With PBEsol, we obtain for As_Se (site 2 of 5) in monoclinic Cd7Se5Te3Zn in Pm (1 in 10) a calculated HOMO-LUMO gap of 0.000 eV.